At the DFT (r2SCAN) level, Ta4Fe3 intermetallic in I4/mmm, no. 139 shows a conventional cell volume of 212.4 Å³ and a number of atoms in the cell of 14.
At the PET-MAD-S 1.6 (machine-learned potential) level, Ge1 Mo1 Si1 in I4mm, no. 107 shows a volume of the unit cell (6 atoms) of 84.70 Å³.
According to DFT-LDA, L10 PtMn (remark: doubtful: the run may have ended in a false, metastable or unconverged electronic or spin state) has a unit cell volume of 26.60 Å³ and a number of formula units Z of 1.
According to DFT (r2SCAN), potassium actinium osmium selenide (KAc2OsSe6) in Fm-3m, no. 225 has a cell volume V of 1127 Å³ and a number of atoms in the cell of 40.
At the DFT (PBE) level, Ag3Pd3GaSb in R3m shows a unit cell volume (hexagonal axes, Z = 3) of 415.7 Å³ and a volume per atom of 17.32 Å³.
According to DFT (r2SCAN), PtO2 in Pnma has a conventional cell volume of 135.1 Å³ and a number of atoms in the cell of 12.
At the DFT (PBE) level, Ga3Ni2 in P-3m1 shows a cell volume V (Z = 1) of 70.79 Å³.
At the DFT (r2SCAN) level, strontium tungsten manganese phosphide (SrWMnP2) in I-4m2, no. 119 shows a volume of the unit cell of 191.9 Å³ and a number of formula units Z of 2.
According to DFT (r2SCAN), Ti3WFe2 intermetallic in P4/mmm, no. 123 has a unit cell volume of 83.11 Å³, a number of formula units Z of 1 and a volume per atom of 13.85 Å³.
According to r2SCAN+rVV10, Al2Te5 in C2/c has a unit-cell volume (112 atoms) of 3818 Å³.
At the MACE-MPA-0 (machine-learned potential) level, In3GaAl2Sb6 in P-4m2 shows a cell volume V of 393.9 Å³, a number of atoms in the cell of 12 and a volume per atom of 32.83 Å³.
According to PET-MAD-S 1.6 (machine-learned potential), IrIn2 intermetallic in P-62m, no. 189 has a cell volume V (Z = 3) of 174.1 Å³.
According to DFT (r2SCAN), BaCu2O4 in I41/a has a unit-cell volume (28 atoms) of 371.8 Å³ and a volume per atom of 13.28 Å³.
At the r2SCAN+rVV10 level, Ag1 Na1 S4 Si1 Zn1 in Pc, no. 7 shows a unit cell volume of 340.2 Å³, a number of formula units Z of 2 and a volume per atom of 21.26 Å³.
According to PET-OMAD-S (machine-learned potential), Ti in Fm-3m, no. 225 has a unit cell volume of 66.66 Å³, a number of atoms in the cell of 4 and a volume per atom of 16.67 Å³.
At the DFT (r2SCAN) level, BaAgPO4 in I-4 shows a cell volume V (Z = 2) of 263.0 Å³ and a volume per atom of 18.79 Å³.
According to DFT (PBEsol), AlB2-type VB2 in P6/mmm has a unit cell volume of 22.98 Å³, a number of atoms in the cell of 3 and a volume per atom of 7.661 Å³.
According to BEEF-vdW, antifluorite Mg2Sn has a conventional cell volume of 322.2 Å³, a number of formula units Z of 4 and a volume per atom of 26.85 Å³.
According to PET-OMat (a learned potential that was trained on PBE), at its own relaxed structure and not DFT's, C14 Laves phase NbFe2 in P63/mmc has a unit cell volume (12 atoms) of 156.8 Å³.
According to DFT (PBEsol), potassium nickel beryllium arsenide (KNi2Be4As2) in P4/mmm, no. 123 has a conventional cell volume (9 atoms) of 127.3 Å³.
According to DFT (r2SCAN), lithium tantalum oxide (Li2TaO3) in I4/mmm, no. 139 has a cell volume of 112.9 Å³, a number of formula units Z of 2 and a volume per atom of 9.410 Å³.
According to DFT (r2SCAN), F1 O2 V1 in Cc, no. 9 has a unit cell volume (16 atoms) of 194.2 Å³.
At the DFT (PBEsol) level, Ba5Nb4O15 in P-3m1 shows a unit-cell volume (24 atoms) of 337.9 Å³.
According to DFT (r2SCAN), BaNiNpN3 in Cmcm has a volume of the conventional unit cell of 368.4 Å³ and a number of formula units Z of 4.